| crystal | symmetry | functional | magnetic moment [μB per atom] |
|---|---|---|---|
| Os2Sn3 | P-4c2 | DFT-HSE06 | 0.00 |